Simulation summary

Calculations on AuPt (P-3m1) with BEEF-vdW yield a ρ_0λ within the basal plane of 7.025 10⁻¹⁶ Ω m² and a product of resistivity and electron mean free path along the c direction of 12.78 10⁻¹⁶ Ω m².
With LDA, we obtain for B6Y (Pm-3m) an atomic volume of 9.4 A^3/atom.
With r²SCAN+U, we obtain for EuUO3 (Pnma) an average Bader charge of Eu of 1.61 e, an average Bader charge of U of 2.49 e and an average Bader charge of O of -1.37 e.
With r²SCAN+rVV10 and r²SCAN, we obtain for As4GeSe8 (F-43m) a frequency of the strongest IR mode of 168 1/cm, an absolute infrared intensity of the most intense band of 1986 km/mol, a ΣI_IR of 5295 km/mol and a wavenumber of the highest-lying longitudinal polar phonon of 272 1/cm.